r2SCAN+SOC run on CaGa2O4 [Ama2], n-type conduction finished: Seebeck coefficient α for a doping density of 1e+18/cm³ at 600 K = -460 μV/K, Seebeck coefficient α for a doping density of 1e+19/cm³ at 600 K = -266 μV/K, Seebeck coefficient α for a doping density of 1e+20/cm³ at 600 K = -101 μV/K
HSE06+SOC run on rock-salt RbF [Fm-3m], electrons finished: Seebeck coefficient α for a doping density of 1e+18/cm³ at 600 K = -488 μV/K, Seebeck coefficient α for a doping density of 1e+19/cm³ at 600 K = -292 μV/K, Seebeck coefficient α for a doping density of 1e+20/cm³ at 600 K = -120 μV/K
HSE06+SOC run on Sb2Te3 [C2/m], p-type carriers finished: Seebeck coefficient α for a doping density of 1e+18/cm³ at 600 K = 265 μV/K, Seebeck coefficient α for a doping density of 1e+19/cm³ at 600 K = 308 μV/K, Seebeck coefficient α for a doping density of 1e+20/cm³ at 600 K = 160 μV/K, Seebeck coefficient α for a doping density of 1e+21/cm³ at 600 K = 57 μV/K
r2SCAN+SOC run on RhBi2 [P21/c], electrons (remark: The undoped crystal's own electrons and holes change the coefficient by 10 μV/K or more up to 10²⁰ per cm³ at 300 K, up to 10²⁰ at 600 K and up to 10²¹ at 900 K, and the second set's often at heavier doping and lower temperature too. Those values, of which some even have their sign reversed, hang on the overlap, and on giving electrons and holes the same relaxation time. HSE06 gives these bands no gap) finished: Seebeck coefficient α for a doping density of 1e+18/cm³ at 600 K = 0 μV/K, Seebeck coefficient α for a doping density of 1e+19/cm³ at 600 K = -2 μV/K, Seebeck coefficient α for a doping density of 1e+20/cm³ at 600 K = -24 μV/K, Seebeck coefficient α for a doping density of 1e+21/cm³ at 600 K = -79 μV/K
HSE06+SOC run on orthorhombic LiMgN, p-type carriers finished: Seebeck coefficient α for a doping density of 1e+18/cm³ at 600 K = 790 μV/K, Seebeck coefficient α for a doping density of 1e+19/cm³ at 600 K = 592 μV/K, Seebeck coefficient α for a doping density of 1e+20/cm³ at 600 K = 395 μV/K, Seebeck coefficient α for a doping density of 1e+21/cm³ at 600 K = 210 μV/K
r2SCAN+SOC run on Y3BiO6 [Cmc21], p-type carriers finished: Seebeck coefficient α for a doping density of 1e+18/cm³ at 600 K = 670 μV/K, Seebeck coefficient α for a doping density of 1e+19/cm³ at 600 K = 472 μV/K, Seebeck coefficient α for a doping density of 1e+20/cm³ at 600 K = 278 μV/K, Seebeck coefficient α for a doping density of 1e+21/cm³ at 600 K = 113 μV/K
r2SCAN+SOC run on CuTaF6 [R-3], p-type carriers (remark: The undoped crystal's own electrons and holes change the coefficient by 10 μV/K or more up to 10¹⁹ per cm³ at 900 K, and the second set's often at heavier doping and lower temperature too. Those values hang on the gap, and on giving electrons and holes the same relaxation time. r2SCAN usually makes a gap too narrow. HSE06 gives these bands a gap of 2.69 eV; The holes are so heavy that they may hop rather than move in bands, which the calculation assumes) finished: Seebeck coefficient α for a doping density of 1e+18/cm³ at 600 K = 890 μV/K, Seebeck coefficient α for a doping density of 1e+19/cm³ at 600 K = 694 μV/K, Seebeck coefficient α for a doping density of 1e+20/cm³ at 600 K = 496 μV/K, Seebeck coefficient α for a doping density of 1e+21/cm³ at 600 K = 296 μV/K
r2SCAN+SOC run on SrGeOSe2 [P212121], n-type conduction finished: Seebeck coefficient α for a doping density of 1e+18/cm³ at 600 K = -466 μV/K, Seebeck coefficient α for a doping density of 1e+19/cm³ at 600 K = -273 μV/K, Seebeck coefficient α for a doping density of 1e+20/cm³ at 600 K = -118 μV/K, Seebeck coefficient α for a doping density of 1e+21/cm³ at 600 K = -79 μV/K
r2SCAN+SOC run on tetragonal K2SnCl6 [P4/mnc], electrons finished: Seebeck coefficient α for a doping density of 1e+18/cm³ at 600 K = -522 μV/K, Seebeck coefficient α for a doping density of 1e+19/cm³ at 600 K = -325 μV/K, Seebeck coefficient α for a doping density of 1e+20/cm³ at 600 K = -147 μV/K
HSE06+SOC run on Sr2CaMgSe4 [P2/m], electrons finished: Seebeck coefficient α for a doping density of 1e+18/cm³ at 600 K = -570 μV/K, Seebeck coefficient α for a doping density of 1e+19/cm³ at 600 K = -374 μV/K, Seebeck coefficient α for a doping density of 1e+20/cm³ at 600 K = -193 μV/K, Seebeck coefficient α for a doping density of 1e+21/cm³ at 600 K = -65 μV/K
r2SCAN+SOC run on Bi2(SeO3)2(SeO4) [C2/c], p-type carriers (remark: The holes are so heavy that they may hop rather than move in bands, which the calculation assumes) finished: Seebeck coefficient α for a doping density of 1e+18/cm³ at 600 K = 776 μV/K, Seebeck coefficient α for a doping density of 1e+19/cm³ at 600 K = 578 μV/K, Seebeck coefficient α for a doping density of 1e+20/cm³ at 600 K = 380 μV/K, Seebeck coefficient α for a doping density of 1e+21/cm³ at 600 K = 181 μV/K
HSE06+SOC run on SrNb2O6 [Pbam], n-type conduction finished: Seebeck coefficient α for a doping density of 1e+18/cm³ at 600 K = -593 μV/K, Seebeck coefficient α for a doping density of 1e+19/cm³ at 600 K = -396 μV/K, Seebeck coefficient α for a doping density of 1e+20/cm³ at 600 K = -207 μV/K, Seebeck coefficient α for a doping density of 1e+21/cm³ at 600 K = -64 μV/K